r2SCAN run on RhPdGa (space group #107), (1 1 0) facet, 12.3 Å slab finished: average distance from each atom to its closest neighbor = 2.516 angstrom, z_max − z_min of the slab's atomic positions = 10.61 angstrom, shortest interatomic contact = 2.435 angstrom
HSE06 run on CdSn2O5 (space group #63), cell parameters taken from ZnSn2O5 finished: average distance from each atom to its closest neighbor = 2.003 angstrom, mean bond length between the Cd site and its 6 nearest neighbours = 2.233 angstrom
r2SCAN run on Ti3RuCoCu (space group #139), +1.5% equibiaxial strain in (001), other strain components zero finished: average distance from each atom to its closest neighbor = 2.649 angstrom, d_min(Cu–first shell) = 2.679 angstrom, longest Cu–neighbour distance in the first coordination sphere = 3.086 angstrom
r2SCAN run on Hf5Cd4Al (space group #123), +1.5% equibiaxial strain in (001), other strain components zero finished: average distance from each atom to its closest neighbor = 3.038 angstrom, d_min(Al–first shell) = 2.947 angstrom, longest Al–neighbour distance in the first coordination sphere = 3.076 angstrom
HSE06 run on In4AlP2As3 (space group #8), (0 1 0) facet, 4.2 Å slab finished: average distance from each atom to its closest neighbor = 2.464 angstrom, z_max − z_min of the slab's atomic positions = 2.955 angstrom, shortest interatomic contact = 2.330 angstrom
r2SCAN run on ordered Mn2Ga0.5Al2.5 (space group #12), (0 1 0) facet, 7.9 Å slab finished: average distance from each atom to its closest neighbor = 2.583 angstrom, z_max − z_min of the slab's atomic positions = 6.481 angstrom, shortest interatomic contact = 2.531 angstrom
HSE06 run on Cu2CdSiSTe2Se (space group #8), sheared by +3.6% between the [100] and [010] axes finished: average distance from each atom to its closest neighbor = 2.373 angstrom, d_min(Cd–first shell) = 2.659 angstrom, longest Cd–neighbour distance in the first coordination sphere = 2.788 angstrom
HSE06 run on Rb3TaTe4 (space group #217), +3.6% equibiaxial strain in (001), other strain components zero finished: average distance from each atom to its closest neighbor = 3.035 angstrom, d_min(Te–first shell) = 2.619 angstrom, longest Te–neighbour distance in the first coordination sphere = 2.619 angstrom
r2SCAN run on SrLa4Te5 (space group I4/mmm), (100) surface, 9.1 Å film finished: average distance from each atom to its closest neighbor = 3.189 angstrom, z_max − z_min of the slab's atomic positions = 7.194 angstrom, shortest interatomic contact = 3.100 angstrom
PBEsol run on Pt2B, (010) thin film, about 8 Å thick, with gold in place of the outermost platinum finished: average distance from each atom to its closest neighbor = 2.121 angstrom, geometric thickness (center to center of the outermost atoms) = 7.475 angstrom, distance from a substituent to the closest unsubstituted atom of the slab = 2.176 angstrom
r2SCAN run on B19 WIr (space group #51), (0 0 1) facet, 19.2 Å slab finished: average distance from each atom to its closest neighbor = 2.715 angstrom, z_max − z_min of the slab's atomic positions = 17.45 angstrom, shortest interatomic contact = 2.690 angstrom
PBEsol run on Tl2BaCd2Se4 (space group #12), cell parameters taken from Cs2BaCd2Se4 finished: average distance from each atom to its closest neighbor = 2.844 angstrom, mean bond length between the Tl site and its 14 nearest neighbours = 3.920 angstrom
r2SCAN run on GaAlS3 (space group Cc), +1.5% uniaxial strain along [001], other dimensions held finished: average distance from each atom to its closest neighbor = 2.235 angstrom, d_min(S–first shell) = 2.186 angstrom, longest S–neighbour distance in the first coordination sphere = 2.339 angstrom
r2SCAN run on RbK2LaBr6 (space group #146), +1% equibiaxial strain in (0001), other strain components zero finished: average distance from each atom to its closest neighbor = 3.076 angstrom, d_min(Rb–first shell) = 3.387 angstrom, longest Rb–neighbour distance in the first coordination sphere = 3.527 angstrom
PBEsol run on GeBiF5 (space group #15), cell parameters taken from SnBiF5 finished: average distance from each atom to its closest neighbor = 2.101 angstrom, mean bond length between the Ge site and its 4 nearest neighbours = 2.061 angstrom
r2SCAN run on BaZn2Al5 (space group #71), (1 0 0) facet, 10.6 Å slab finished: average distance from each atom to its closest neighbor = 2.672 angstrom, z_max − z_min of the slab's atomic positions = 9.024 angstrom, shortest interatomic contact = 2.514 angstrom